Calculated properties

[PBE] rock-salt PbTe (Fm-3m): unit-cell volume = 283.3 Å³, number of atoms in the cell = 8
[PBEsol] Al3Ga3PSb5 (Cm): unit-cell volume = 656.5 Å³, number of formula units Z = 2
[r²SCAN+rVV10] KSi2O4(OH) (P212121): unit-cell volume (Z = 4) = 471.6 Å³
[r²SCAN+rVV10] PtRb2Se2 (Immm): unit-cell volume (10 atoms) = 287.0 Å³
[PET-OMAD-S (machine-learned potential)] CaCrS4 (I41/amd): unit-cell volume = 565.7 Å³, number of atoms in the cell = 24
[r2SCAN] LaNNi3 (Pm-3m): unit-cell volume = 65.75 Å³, number of atoms in the cell = 5
[MACE-MPA-0 (machine-learned potential)] CSbZr6 (R-3): unit-cell volume (hexagonal axes, 24 atoms) = 492.9 Å³
[r²SCAN+rVV10] BrOSb (P4/nmm): unit-cell volume = 118.5 Å³, number of atoms in the cell = 6
[PET-OMat-S (machine-learned potential)] CuGaSnSe4 (I-4): unit-cell volume = 363.2 Å³, number of formula units Z = 2
[r2SCAN] AlCu (P-6m2): unit-cell volume = 26.54 Å³, number of atoms in the cell = 2
[r2SCAN] AgPbS3Sb (P21/c): unit-cell volume (Z = 4) = 593.5 Å³
[r2SCAN] N3Sc2Y (P-3m1): unit-cell volume (Z = 1) = 74.70 Å³, volume per atom = 12.45 Å³